According to r2SCAN+rVV10, orthorhombic CuSbTe2 (copper antimony ditelluride) (Pna2_1) has a formation energy from the elements of 0.00 eV atom⁻¹.